First-principles data

formula  symmetry  method  result
Sc3AlGaN5  Imm2  DFT (PBEsol)  cell volume 207.6 Å³; number of atoms in the cell 20
KLi<sub>2</sub>RbTe<sub>4</sub>Zr  P2  DFT (PBEsol)  cell volume V 304.9 Å³; number of formula units Z 1; volume per atom 33.87 Å³
SnGe3S2TeSe  Cm  DFT (PBEsol)  conventional cell volume (32 atoms) 726.7 Å³; volume per atom 22.71 Å³
BrCa<sub>3</sub>Cl<sub>2</sub>Sb  P4/mmm  revTPSS  unit cell volume (7 atoms) 217.4 Å³
Ga<sub>5</sub>O<sub>12</sub>Tl<sub>3</sub>  Pc  r2SCAN+rVV10  conventional cell volume 472.4 Å³; number of formula units Z 2; volume per atom 11.81 Å³
PuI2Br6  C2/c  r2SCAN+rVV10  unit cell volume (36 atoms) 1373 Å³; volume per atom 38.13 Å³
NiGe  Pm-3m  DFT (PBEsol)  unit-cell volume 25.19 Å³; number of formula units Z 1
Ni<sub>8</sub>Pt  I4/mmm  MEAM (force field)  conventional cell volume (Z = 2) 205.1 Å³
Ra4TeSe3  Pmmm  r2SCAN+rVV10  unit cell volume 330.4 Å³; number of atoms in the cell 8; volume per atom 41.30 Å³
Se<sub>2</sub>Te  P2<sub>1</sub>2<sub>1</sub>2  r2SCAN+D3  unit-cell volume 180.7 Å³; number of atoms in the cell 6
Al<sub>2</sub>BaIr<sub>2</sub>  I4/mmm  r2SCAN meta-GGA  cell volume V 208.9 Å³; number of formula units Z 2
Ba<sub>2</sub>C<sub>4</sub>Sc  I4/mmm  DFT (PBEsol)  volume of the conventional unit cell (14 atoms) 267.7 Å³
Ge<sub>2</sub>NbTi  Cmmm  DFT (PBEsol)  volume of the conventional unit cell (8 atoms) 128.3 Å³; volume per atom 16.04 Å³
Hf<sub>2</sub>MgTi  P4/mmm  MACE-MPA-0 (machine-learned potential)  cell volume V 83.89 Å³; number of formula units Z 1
AlGa<sub>5</sub>P<sub>6</sub>  P31m  GFN1-xTB (tight binding)  cell volume V 267.8 Å³; number of atoms in the cell 12
Ag<sub>4</sub>Au  Ccce  r2SCAN meta-GGA  unit cell volume (Z = 4) 388.2 Å³; volume per atom 19.41 Å³